Simulation summary

| compound | symmetry | method | result |
|---|---|---|---|
| NiVAs | P-62m, hexagonal | DFT-r2SCAN | mean Bader basin volume (V) 10.5 Å³; mean Bader basin volume (Ni) 11.8 Å³; mean Bader basin volume (As) 17.4 Å³ |
| Hf2Zn3In | Fmmm | DFT-r2SCAN | mean Bader basin volume (Hf) 16.4 Å³; mean Bader basin volume (Zn) 17.1 Å³; mean Bader basin volume (In) 22.5 Å³ |
| KTl2CrBr6 | R-3 | r2SCAN+U+rVV10 | mean Bader basin volume (K) 21.0 Å³; mean Bader basin volume (Tl) 34.6 Å³; mean Bader basin volume (Cr) 10.1 Å³; mean Bader basin volume (Br) 36.7 Å³ |
| CuAcSeS | P21/c, monoclinic | DFT-r2SCAN | mean Bader basin volume (Cu) 14.5 Å³; mean Bader basin volume (Ac) 23.8 Å³; mean Bader basin volume (Se) 28.9 Å³; mean Bader basin volume (S) 26.4 Å³ |
| MgAgYTe3 | P21/m, monoclinic | r2SCAN+rVV10 | mean Bader basin volume (Ag) 20.0 Å³; mean Bader basin volume (Y) 16.8 Å³; mean Bader basin volume (Mg) 6.8 Å³; mean Bader basin volume (Te) 39.7 Å³ |
| InPd2Dy | Fm-3m, cubic | DFT-r2SCAN | mean Bader basin volume (Dy) 15.2 Å³; mean Bader basin volume (Pd) 21.1 Å³; mean Bader basin volume (In) 19.0 Å³ |
| Ga2InSr8 | Imm2, orthorhombic | DFT-r2SCAN | mean Bader basin volume (Sr) 27.9 Å³; mean Bader basin volume (In) 70.9 Å³; mean Bader basin volume (Ga) 68.8 Å³ |
| CeLaGeSi | Amm2, orthorhombic | DFT-r2SCAN | mean Bader basin volume (La) 24.0 Å³; mean Bader basin volume (Ce) 24.6 Å³; mean Bader basin volume (Ge) 27.3 Å³; mean Bader basin volume (Si) 26.6 Å³ |
| Na4SrSi2Te6 | C2 | r2SCAN+rVV10 | mean Bader basin volume (Na) 10.4 Å³; mean Bader basin volume (Sr) 20.8 Å³; mean Bader basin volume (Si) 16.0 Å³; mean Bader basin volume (Te) 51.5 Å³ |
| CuAu6Al | I4/mmm | DFT-r2SCAN | mean Bader basin volume (Cu) 11.0 Å³; mean Bader basin volume (Au) 19.0 Å³; mean Bader basin volume (Al) 6.0 Å³ |
| La6As5Se | C2/m | r2SCAN+rVV10 | mean Bader basin volume (La) 23.0 Å³; mean Bader basin volume (As) 35.6 Å³; mean Bader basin volume (Se) 34.1 Å³ |
| ordered TlCuSe0.5S1.5 | C2, monoclinic | DFT-r2SCAN | mean Bader basin volume (Tl) 25.0 Å³; mean Bader basin volume (Cu) 14.4 Å³; mean Bader basin volume (Se) 29.2 Å³; mean Bader basin volume (S) 25.6 Å³ |